Al1 Be2 Cu1 Te4 (I-42m, #121) / DFT-LDA / unit cell volume (16 atoms): 379.3 Å³
Cd5 S2 Se4 Zn1 (P3m1, #156) / PBE+D3 / volume of the unit cell (12 atoms): 313.3 Å³
Ca3 Hf2 N6 Ta1 (C2/m, #12) / r²SCAN / cell volume V (24 atoms): 303.0 Å³ / volume per atom: 12.62 Å³
Ga1 O1 P1 Zn1 (P21, #4) / r2SCAN+rVV10 / unit-cell volume: 1274 Å³ / number of atoms in the cell: 80
Fe1 Ga1 Ir1 Pt1 (F-43m, #216) / GGA-PBEsol / cell volume: 220.1 Å³ / number of formula units Z: 4
K2Li3MnO4 (I41/acd) / r2SCAN+U / unit cell volume: 1077 Å³ / number of formula units Z: 8 / volume per atom: 13.46 Å³
Cu3 K1 Te3 (Immm, #71) / r2SCAN+rVV10 / unit-cell volume (28 atoms): 731.1 Å³ / volume per atom: 26.11 Å³
Nb1 S2 Te2 W1 (Cm, #8) / r2SCAN+rVV10 / conventional cell volume: 271.2 Å³ / number of formula units Z: 2
Li2 Mg1 O7 Ta2 (I4/mmm, #139) / GGA-PBE / unit cell volume (Z = 2): 285.0 Å³
Sc3GaN (Pm-3m) / MS0 / unit-cell volume: 84.80 Å³ / number of atoms in the cell: 5 / volume per atom: 16.96 Å³
Mg1 Sb1 Y1 (I4/mmm, #139) / r2SCAN+rVV10 / cell volume: 297.1 Å³ / number of formula units Z: 4 / volume per atom: 24.76 Å³
Li11 Mo6 O24 Rh1 (P1, #1) / HSE / cell volume: 580.0 Å³ / number of formula units Z: 1
LiRuPb2O6 (R3) / r²SCAN / unit cell volume (hexagonal axes): 372.2 Å³ / number of atoms in the cell: 30 / volume per atom: 12.41 Å³
Ca1 In1 Se2 (P4/mmm, #123) / SG4 / unit cell volume: 99.87 Å³ / number of atoms in the cell: 4 / volume per atom: 24.97 Å³
CrIr3 (Pm-3m) / DFT-LDA / conventional cell volume (4 atoms): 52.58 Å³
barium hexafluorogermanate (R-3m, #166) / HSE / unit cell volume (hexagonal axes): 337.6 Å³ / number of atoms in the cell: 24 / volume per atom: 14.07 Å³
aluminum tantalate (C2/m, #12) / GGA-PBEsol / volume of the conventional unit cell: 284.6 Å³ / number of atoms in the cell: 24
Au1 Mo1 Ti1 (P4/nmm, #129) / r²SCAN / cell volume V: 97.47 Å³ / number of atoms in the cell: 6
As1 Mg1 P1 Pd5 Y1 (P4mm, #99) / LAK / unit cell volume: 155.1 Å³ / number of atoms in the cell: 9
In16 O32 V1 Zn7 (P-43m, #215) / r2SCANh / volume of the conventional unit cell (56 atoms): 709.5 Å³ / volume per atom: 12.67 Å³
Hg4 S1 Te3 (Pmm2, #25) / GGA-PBEsol / cell volume: 257.1 Å³ / number of formula units Z: 1
Hf1 Ra1 Se3 (C2/m, #12) / r2SCAN+rVV10 / unit cell volume (Z = 4): 581.2 Å³
LaSn2TaO6 (Fm-3m) / SCAN+rVV10 / cell volume V: 629.7 Å³ / number of atoms in the cell: 40
Mg23 Sr6 (Fm-3m, #225) / r²SCAN / unit cell volume: 3304 Å³ / number of formula units Z: 4
Ga1 O36 Ti17 (Cmmm, #65) / r²SCAN / unit cell volume: 1124 Å³ / number of formula units Z: 2
Sr2HfSnO6 (C2/m) / optB88-vdW / unit cell volume: 275.3 Å³ / number of formula units Z: 2 / volume per atom: 13.76 Å³
lithium tellurite (P21/c, #14) / r2SCAN+rVV10 / volume of the unit cell: 295.7 Å³ / number of formula units Z: 4
WSn2 (P6222) / r²SCAN / unit cell volume: 175.2 Å³ / number of formula units Z: 3 / volume per atom: 19.47 Å³
Ac2 Mn1 N4 (P21/m, #11) / r²SCAN / unit cell volume: 234.1 Å³ / number of formula units Z: 2
Al4 Rh1 Ti1 (Cmmm, #65) / r²SCAN / unit cell volume: 220.1 Å³ / number of formula units Z: 2
Ga6 La1 Zn1 (P4/mmm, #123) / GGA-PBEsol / unit cell volume (8 atoms): 152.0 Å³
C2 Tl2 Zr3 (R-3m, #166) / r²SCAN / unit cell volume (hexagonal axes, 21 atoms): 383.9 Å³